First-principles data

1. BeHg₃Se₂Te₂ in Cmm2, #35: PET-MAD-S 1.6+D3(BJ) (machine-learned potential) unit-cell volume (16 atoms) 452.7 Å³
2. Al₁₆Fe₃Zr₄ in P4/mmm, #123: r²SCAN volume of the unit cell 373.8 Å³, number of atoms in the cell 23, volume per atom 16.25 Å³
3. AlBi₂O₅ in P4/mmm, #123: r2SCAN+rVV10 unit-cell volume 105.8 Å³, number of formula units Z 1
4. BrRb₃Te in Pnma, #62: r2SCAN+rVV10 cell volume 826.8 Å³, number of atoms in the cell 20
5. simple cubic elemental bismuth: r²SCAN cell volume V 34.48 Å³, number of atoms in the cell 1
6. chalcopyrite BeGeP₂: r2SCAN+rVV10 cell volume V (16 atoms) 278.4 Å³, volume per atom 17.40 Å³
7. GeO₆Si₂ in C2, #5: rigid-ion Morse (force field) conventional cell volume 247.4 Å³, number of formula units Z 2, volume per atom 13.74 Å³
8. CuSi₃ in Cmmm, #65: r²SCAN unit cell volume 1121 Å³, number of formula units Z 16